At the PET-OMat-S (machine-learned potential) level, VZn₂Se₄ (No. 82) shows a cell volume (14 atoms) of 348.3 Å³.